formula & symmetry & functional & result \\
\hline
SrPd$_{2}$P$_{4}$ & I4/mmm & OFR2 & unit cell volume (14 atoms) 269.0 Å³ \\
EuNbO4 & I41/a & r2SCAN & volume of the unit cell 308.6 Å³; number of atoms in the cell 24 \\